crystal, space group, functional, result
rhombohedral MgZn2O3, #146, GGA-PBEsol, "volume of the conventional unit cell (hexagonal axes, Z = 6) 426.2 Å³"
MoNi2Cu, I4/mmm, r²SCAN, volume of the unit cell (Z = 2) 95.60 Å³; volume per atom 11.95 Å³
rhombohedral Pb6ZnSTe6, #160, GGA-PBEsol, conventional cell volume (hexagonal axes) 1284 Å³; number of atoms in the cell 42
tetragonal Pd4Cu3In, #123, r²SCAN, unit-cell volume 113.6 Å³; number of atoms in the cell 8
Sr2InSbO6, P21/c, HSE, cell volume 266.4 Å³; number of atoms in the cell 20
Y2Rh2Zn, Immm, r²SCAN, volume of the unit cell 197.9 Å³; number of atoms in the cell 10
tetragonal MgAg2SiSe4, #121, GGA-PBEsol, cell volume V 352.4 Å³; number of formula units Z 2
tetragonal TiCu2Al, #123, EAM (force field), volume of the unit cell 58.31 Å³; number of atoms in the cell 4
Cu8Ti15RuO40, P1, HSE, cell volume V 677.1 Å³; number of formula units Z 1
orthorhombic SrTaNO2, #46, GGA-PBEsol, unit cell volume (Z = 4) 260.0 Å³
rhombohedral Cs6SBr4, #167, r2SCAN+rVV10, "cell volume (hexagonal axes, 66 atoms) 2944 Å³; volume per atom 44.60 Å³"
trigonal RbLiIrCl6, #149, r2SCAN+rVV10, unit cell volume (Z = 1) 247.8 Å³
Ca2NdTaO6, Pc, r²SCAN, cell volume (Z = 2) 268.2 Å³; volume per atom 13.41 Å³
tetragonal CoNi4Zn3, #123, r²SCAN, unit cell volume (8 atoms) 90.88 Å³; volume per atom 11.36 Å³
AuInSTe, R3m, GGA-PBE, "cell volume V (hexagonal axes, 12 atoms) 354.6 Å³"
tetragonal MgZrRuRh, #99, r²SCAN, unit cell volume (4 atoms) 64.71 Å³; volume per atom 16.18 Å³
cubic Sr2Pb, #225, GGA-PBEsol, unit-cell volume 508.7 Å³; number of atoms in the cell 12
Ir3Al4, C2/m, BEEF-vdW, volume of the conventional unit cell 212.7 Å³; number of formula units Z 2
rhombohedral GeIBr, #166, HSE06+D3, volume of the unit cell (hexagonal axes) 563.0 Å³; number of atoms in the cell 18; volume per atom 31.28 Å³
rhombohedral Ca3HgI8, #166, r2SCAN+rVV10, cell volume (hexagonal axes) 1419 Å³; number of atoms in the cell 36
Ta3W5, P4/mmm, HSE, cell volume (Z = 1) 132.1 Å³
tetragonal Ga4SnSb2Se, #121, r²SCAN, unit cell volume (Z = 2) 446.1 Å³; volume per atom 27.88 Å³
half-Heusler MgAuSn, F-43m, GGA-PBEsol, volume of the conventional unit cell 264.6 Å³; number of atoms in the cell 12; volume per atom 22.05 Å³
cubic La3Pb, #221, r²SCAN, cell volume V 131.2 Å³; number of formula units Z 1; volume per atom 32.80 Å³
cubic TiCoNiAl, #216, GGA-PBEsol, unit-cell volume 194.5 Å³; number of atoms in the cell 16; volume per atom 12.16 Å³
monoclinic V2SnPt2Se10, #8, rVV10, conventional cell volume (30 atoms) 683.4 Å³; volume per atom 22.78 Å³
Cu2MoSe4, I-42m, r²SCAN, unit cell volume 342.6 Å³; number of formula units Z 2
tetragonal Ca2SrSn2O7, #139, GGA-PBEsol, volume of the conventional unit cell 325.0 Å³; number of atoms in the cell 24
orthorhombic In5GaP4Sb2, #25, r²SCAN, unit-cell volume 331.3 Å³; number of atoms in the cell 12
Cu2ZnGeTe4, I-4, MACE-MPA-0+D3(BJ) (machine-learned potential), volume of the unit cell 431.9 Å³; number of atoms in the cell 16
rhombohedral AgCl3, #166, GGA-PBEsol, unit-cell volume (hexagonal axes) 303.8 Å³; number of atoms in the cell 12
Sc2Co2Ni15, P63/mmc, r²SCAN, conventional cell volume (38 atoms) 448.8 Å³; volume per atom 11.81 Å³